Simulation summary

[r2SCAN meta-GGA] Ca10Sc2N7 in P-3m1: modulus of rigidity = 19 GPa, modulus of elasticity in tension = 49 GPa
[r2SCAN meta-GGA] ScNiGe in Pnma: bulk resistivity at room temperature = 34 uOhm cm
[r²SCAN+SOC] Ti6SnBi2 in P-62m, lattice fixed to that of Zr6SnBi2: density of states within about 0.2 eV of the Fermi energy = 1.024 states/eV per atom
[r²SCAN+rVV10] C12H15N5O3 in P-1: average Bader volume of C = 8.1 Å³, average Bader volume of H = 5.9 Å³, average Bader volume of O = 16.8 Å³, average Bader volume of N = 14.1 Å³